Calculated properties

At the PET-OMAD-S (machine-learned potential) level, Ti3Ga (Pm-3n) shows a minimum optical phonon frequency ω_min at the Γ point (imaginary modes negative) of 131.1 cm-1, a mean linear expansion coefficient α at 300 K of 12.60 ppm/°C, an average Grüneisen parameter at 300 K of 1.694, an isobaric heat capacity at 300 K of 95.72 J/(mol K) and a S at 298.15 K of 123.28 J/(mol K). According to PET-OMAD-S (machine-learned potential), BaCa2Sb2 (P-3m1) has a minimum optical phonon frequency ω_min at the Γ point (imaginary modes negative) of 70.58 cm-1, a mean linear expansion coefficient α at 300 K of 11.52 ppm/°C, a CTE perpendicular to c at 300 K of 13.99 ppm/°C, a linear thermal expansivity along c at 300 K of 6.581 ppm/°C, an average Grüneisen parameter at 300 K of 0.982 and an isobaric heat capacity at 300 K of 122.35 J/(mol K). At the GGA-PBEsol level, AgInTe2 (R3m) shows a minimum optical phonon frequency ω_min at the Γ point (imaginary modes negative) of 25.59 cm-1, a mean linear expansion coefficient α at 300 K of 5.959 ppm/°C, an average Grüneisen parameter at 300 K of 0.618, an isobaric heat capacity at 300 K of 98.28 J/(mol K) and a S at 298.15 K of 192.48 J/(mol K). Measurements on AgInTe2 (I-42d) find a linear thermal expansion coefficient of 5.5 10⁻⁶/K. At the r²SCAN level, ordered AlP0.5As0.25Sb0.25 (P-42m) shows a minimum optical phonon frequency ω_min at the Γ point (imaginary modes negative) of 94.84 cm-1, a mean linear expansion coefficient α at 300 K of 3.813 ppm/°C, an average Grüneisen parameter at 300 K of 0.564, an isobaric heat capacity at 300 K of 43.14 J/(mol K) and a S at 298.15 K of 50.08 J/(mol K). At the PET-OMAD-S (machine-learned potential) level, MgBeSi2As4 (I-4) shows a minimum optical phonon frequency ω_min at the Γ point (imaginary modes negative) of 85.36 cm-1, a mean linear expansion coefficient α at 300 K of 4.070 ppm/°C, an average Grüneisen parameter at 300 K of 0.493, an isobaric heat capacity at 300 K of 172.40 J/(mol K) and a S at 298.15 K of 211.36 J/(mol K). According to r²SCAN, GaAlPBi (P-4m2) has a minimum optical phonon frequency ω_min at the Γ point (imaginary modes negative) of 44.68 cm-1, a mean linear expansion coefficient α at 300 K of 6.066 ppm/°C, an average Grüneisen parameter at 300 K of 0.757, an isobaric heat capacity at 300 K of 91.00 J/(mol K) and a S at 298.15 K of 128.68 J/(mol K). At the GGA-PBEsol level, half-Heusler ScPdBi shows a minimum optical phonon frequency ω_min at the Γ point (imaginary modes negative) of 151.9 cm-1, a mean linear expansion coefficient α at 300 K of 10.48 ppm/°C, an average Grüneisen parameter at 300 K of 1.724, an isobaric heat capacity at 300 K of 72.81 J/(mol K) and a S at 298.15 K of 112.14 J/(mol K). At the r²SCAN level, Ta3W5 (Im-3m) shows a minimum optical phonon frequency ω_min at the Γ point (imaginary modes negative) of 144.1 cm-1, a mean linear expansion coefficient α at 300 K of 5.027 ppm/°C, an average Grüneisen parameter at 300 K of 1.718, an isobaric heat capacity at 300 K of 194.32 J/(mol K) and a S at 298.15 K of 269.84 J/(mol K). At the r²SCAN level, ordered In0.5Ga0.25Al0.25P (P-4m2) shows a minimum optical phonon frequency ω_min at the Γ point (imaginary modes negative) of 65.54 cm-1, a mean linear expansion coefficient α at 300 K of 4.636 ppm/°C, an average Grüneisen parameter at 300 K of 0.684, an isobaric heat capacity at 300 K of 43.88 J/(mol K) and a S at 298.15 K of 54.42 J/(mol K). According to GGA-PBEsol, AuPd2 (Immm) has a minimum optical phonon frequency ω_min at the Γ point (imaginary modes negative) of 105.1 cm-1, a mean linear expansion coefficient α at 300 K of 11.04 ppm/°C, an average Grüneisen parameter at 300 K of 2.388, an isobaric heat capacity at 300 K of 76.35 J/(mol K) and a S at 298.15 K of 116.79 J/(mol K). At the PET-OMAD-S (machine-learned potential) level, Ca4SeTe3 (Cmmm) shows a minimum optical phonon frequency ω_min at the Γ point (imaginary modes negative) of 57.99 cm-1, a mean linear expansion coefficient α at 300 K of 16.36 ppm/°C, an average Grüneisen parameter at 300 K of 1.485, an isobaric heat capacity at 300 K of 196.64 J/(mol K) and a S at 298.15 K of 313.84 J/(mol K). At the r²SCAN level, ZrSn3O8 (Pmmm) shows a minimum optical phonon frequency ω_min at the Γ point (imaginary modes negative) of 69.78 cm-1, a mean linear expansion coefficient α at 300 K of 2.751 ppm/°C, an average Grüneisen parameter at 300 K of 0.673, an isobaric heat capacity at 300 K of 224.0 J/(mol K) and a S at 298.15 K of 215.0 J/(mol K).